Calculated properties

At the r²SCAN level, calcium arsenate (R3̄m) (remark: has imaginary modes) shows a maximum imaginary frequency in the phonon spectrum (given as negative) of -111 cm-1, a high-frequency edge of the phonon DOS of 979 cm-1 and a highest LO phonon frequency at Γ of 979 cm-1.
At the r²SCAN level, TlCr₂V₃S₈ (Cm) (remark: has imaginary modes) shows a maximum imaginary frequency in the phonon spectrum (given as negative) of -17 cm-1, a high-frequency edge of the phonon DOS of 409 cm-1 and a highest LO phonon frequency at Γ of 408 cm-1.
At the r²SCAN level, Ba₅Bi₂O₉(O₂) (C2) (remark: has imaginary modes) shows a maximum imaginary frequency in the phonon spectrum (given as negative) of -29 cm-1 and a high-frequency edge of the phonon DOS of 848 cm-1.
At the r²SCAN level, Ba(O₂)₃ (Pbca) (remark: has imaginary modes) shows a maximum imaginary frequency in the phonon spectrum (given as negative) of -27 cm-1.
At the r²SCAN level, Ba₂La₂MgTi₃O₁₂ (R3̄m) (remark: has imaginary modes) shows a maximum imaginary frequency in the phonon spectrum (given as negative) of -171 cm-1 and a high-frequency edge of the phonon DOS of 796 cm-1.
At the r2SCAN+U level, SrCr(PO₄)₂ (C2/m) (remark: has imaginary modes) shows a maximum imaginary frequency in the phonon spectrum (given as negative) of -51 cm-1.
At the r²SCAN level, CaGa₂O(BO₃)₂ (R32) (remark: has imaginary modes) shows a maximum imaginary frequency in the phonon spectrum (given as negative) of -57 cm-1, a high-frequency edge of the phonon DOS of 1386 cm-1 and a highest LO phonon frequency at Γ of 1386 cm-1.
According to r2SCAN+U, elpasolite (NH₄)₂NaCrF₆ (remark: has imaginary modes) has a maximum imaginary frequency in the phonon spectrum (given as negative) of -322 cm-1, a high-frequency edge of the phonon DOS of 3523 cm-1 and a highest LO phonon frequency at Γ of 3523 cm-1.
At the r2SCAN+U level, Ba2NiTe3O12 (R-3m) (remark: has imaginary modes) shows a maximum imaginary frequency in the phonon spectrum (given as negative) of -99 cm-1 and a high-frequency edge of the phonon DOS of 831 cm-1.
At the r2SCAN+rVV10 level, caesium sulfide (P6₃/mmc) (remark: has imaginary modes) shows a maximum imaginary frequency in the phonon spectrum (given as negative) of -29 cm-1, a high-frequency edge of the phonon DOS of 216 cm-1 and a highest LO phonon frequency at Γ of 216 cm-1.
According to r²SCAN, barium cerate (Imma) (remark: has imaginary modes) has a maximum imaginary frequency in the phonon spectrum (given as negative) of -39 cm-1 and a high-frequency edge of the phonon DOS of 677 cm-1.
At the r²SCAN level, orthorhombic niobium oxyphosphate (remark: has imaginary modes) shows a maximum imaginary frequency in the phonon spectrum (given as negative) of -53 cm-1, a high-frequency edge of the phonon DOS of 1240 cm-1 and a highest LO phonon frequency at Γ of 1238 cm-1.
According to r²SCAN, silver zinc pyrophosphate (P4₂/mnm) (remark: has imaginary modes) has a maximum imaginary frequency in the phonon spectrum (given as negative) of -96 cm-1 and a high-frequency edge of the phonon DOS of 1209 cm-1.